Computed values

tetragonal Sc₅MgGa₄ intermetallic (P4/mmm, no. 123) | r2SCAN | interband part of Im ε(ω) at a photon energy of 3 eV 12 | interband part of Im ε(ω) at a photon energy of 5 eV 8.9